We ran PBEsol on cubic LuHfIr2 in #225 and found that its V/N is 18 Å³/atom.